| crystal | symmetry | system | method | remark | result |
|---|---|---|---|---|---|
| I4/mmm XeF2(211)/Pm-3m BaSnO3(100) stack, coincidence cell 2 | - | - | r2SCAN+rVV10 | - | W_sep 0.566 J/m2; shortest distance across the interface 2.14 Å; interface dipole Δ -0.607 eV |
| RhSc3C4 | C2/m, no. 12 | - | DFT (r2SCAN) | metallic, and in good metals electrons carry most of the heat | Pugh's ratio B/G 1.51; longitudinal speed of sound 8.35 km s⁻¹; transverse sound velocity 4.95 km s⁻¹; mean acoustic wave velocity 5.49 km s⁻¹; θ_Debye 722 K; minimum lattice thermal conductivity κ_min 2.0 W/(m·K) |
| HgRh2Nb | I4/mmm, no. 139 | biaxial ε∥ = -2%, (001) plane | DFT (r2SCAN) | - | lowest optical phonon frequency at Γ (imaginary shown as negative) 95.61 cm^-1 |
| VZr2HfN4 | P2/m, no. 10 | - | PET-OMat-S (machine-learned potential) | - | bulk elastic modulus 238 GPa |
| W3MoSe2S6 | P3m1 | - | r2SCAN+rVV10 shifted to the HSE06 gap | - | n⊥c (λ = 589 nm) 4.77; RI at 589 nm (along c) 3.16 |
| Al5Mo | P6322, no. 182 | (10-11) surface | DFT (r2SCAN) | - | E_surf 1.60 J/m2 |
| Sn4Ho3Li4 | Immm, no. 71 | - | DFT (r2SCAN) | 4f moments left out | total magnetic moment per atom 0.00 μ_B/atom |
| V16SiC4 | C2/m, no. 12 | v_V× (site 3 of 6), 42-atom supercell, referenced to the pure elements | r2SCAN+D3(BJ)-ATM | - | formation energy E_f 2.05 eV |
| Zn4Ta3 | I4/mmm, no. 139 | - | DFT (r2SCAN) | - | average volume per atom 15.5 Å^3/atom |
| InLa3C | Pm-3m, no. 221 | - | DFT (r2SCAN) | - | electronic DOS at the Fermi energy 0.55 per eV per atom |
| InMg5La6 | Cmmm, no. 65 | - | DFT (r2SCAN) | - | elastic stiffness C11 75.8 GPa; elastic stiffness C12 3.1 GPa; elastic stiffness C13 30.0 GPa; elastic stiffness C22 75.1 GPa; elastic stiffness C23 30.5 GPa; elastic stiffness C33 45.8 GPa |
| WNa2S4 | I-42m, no. 121 | - | r2SCAN+rVV10 | - | hole effective mass in the ab plane 1.1 m_e; c-axis hole effective mass 1.0 m_e |
| SrLi2O2 | Pnma, no. 62 | - | r2SCAN+U, at the ground state's structure | - | estimated depth of the Ce³⁺ 5d level below the conduction band edge 1.11 eV |
| RhGaPdO6 | P42nm, no. 102 | - | DFT (r2SCAN) | - | total magnetic moment per atom 0.00 μ_B/atom |
| Ta2Te3 | C2/m, no. 12 | - | PBEsol + spin-orbit coupling | - | bulk resistivity at room temperature 170.0 μΩ-cm |
| AlInScY | F-43m, no. 216 | V_Y×, 32-site supercell | r2SCAN+D3(BJ)-ATM+SOC | - | density of states N(E) averaged over approximately EF ± 0.4 eV 0.557 states/eV per atom |